Simulation summary

| compound | space group | theory | mean bond length at the Se site for 3-fold coordination [angstrom] |
|---|---|---|---|
| Li2SnGeSe4 | Cm | HSE06 | 2.517 |